1. Li4HP5O15 [P-1]: r2SCAN ratio of bulk modulus to shear modulus 1.53, speed of sound (longitudinal) 6.04 km/s, vt 3.57 km/s, vm 3.95 km/s, TD 539 K, theoretical minimum κL 1.5 W m-1 K-1
2. Ta2VF12 [P-1]: r²SCAN+U+rVV10 ratio of bulk modulus to shear modulus 1.43, speed of sound (longitudinal) 2.90 km/s, vt 1.75 km/s, vm 1.93 km/s, TD 242 K, theoretical minimum κL 0.63 W m-1 K-1
3. CaNiGa4 [Cmcm]: r2SCAN (remark: metallic, and in good metals electrons carry most of the heat) ratio of bulk modulus to shear modulus 1.63, speed of sound (longitudinal) 4.78 km/s, vt 2.78 km/s, vm 3.08 km/s, TD 356 K, theoretical minimum κL 0.87 W m-1 K-1
4. MnFeGa2 [P4/mmm]: r2SCAN (remark: metallic, and in good metals electrons carry most of the heat) ratio of bulk modulus to shear modulus 1.89, speed of sound (longitudinal) 5.18 km/s, vt 2.89 km/s, vm 3.22 km/s, TD 403 K, theoretical minimum κL 1.1 W m-1 K-1
5. C4H7N2O3PZn [P2_12_12_1]: r²SCAN+rVV10 ratio of bulk modulus to shear modulus 2.25, speed of sound (longitudinal) 3.89 km/s, vt 2.06 km/s, vm 2.30 km/s, TD 320 K, theoretical minimum κL 0.97 W m-1 K-1
6. TaNb12Pt3 [Pmmm]: r2SCAN (remark: metallic, and in good metals electrons carry most of the heat) ratio of bulk modulus to shear modulus 2.26, speed of sound (longitudinal) 5.46 km/s, vt 2.88 km/s, vm 3.22 km/s, TD 369 K, theoretical minimum κL 0.92 W m-1 K-1
7. CuPdAsO6 [P-31c]: r2SCAN ratio of bulk modulus to shear modulus 2.78, speed of sound (longitudinal) 6.28 km/s, vt 3.09 km/s, vm 3.47 km/s, TD 481 K, theoretical minimum κL 1.5 W m-1 K-1
8. YPt4Ag [F-43m]: r2SCAN (remark: metallic, and in good metals electrons carry most of the heat) ratio of bulk modulus to shear modulus 2.38, speed of sound (longitudinal) 4.36 km/s, vt 2.26 km/s, vm 2.53 km/s, TD 289 K, theoretical minimum κL 0.73 W m-1 K-1
9. In14SnBi [P4/mmm]: r2SCAN (remark: metallic, and in good metals electrons carry most of the heat) ratio of bulk modulus to shear modulus 12.4, speed of sound (longitudinal) 2.47 km/s, vt 0.67 km/s, vm 0.76 km/s, TD 76 K, theoretical minimum κL 0.24 W m-1 K-1
10. La4YAg [P4/mmm]: r2SCAN (remark: metallic, and in good metals electrons carry most of the heat) ratio of bulk modulus to shear modulus 1.61, speed of sound (longitudinal) 3.07 km/s, vt 1.79 km/s, vm 1.99 km/s, TD 182 K, theoretical minimum κL 0.35 W m-1 K-1
11. HfWGa [Pmmn]: r2SCAN (remark: metallic, and in good metals electrons carry most of the heat) ratio of bulk modulus to shear modulus 2.47, speed of sound (longitudinal) 4.52 km/s, vt 2.32 km/s, vm 2.60 km/s, TD 298 K, theoretical minimum κL 0.76 W m-1 K-1
12. K2Ni(CO3)2·4H2O [P21/c]: r²SCAN+U+rVV10 ratio of bulk modulus to shear modulus 3.01, speed of sound (longitudinal) 4.39 km/s, vt 2.11 km/s, vm 2.37 km/s, TD 330 K, theoretical minimum κL 1.0 W m-1 K-1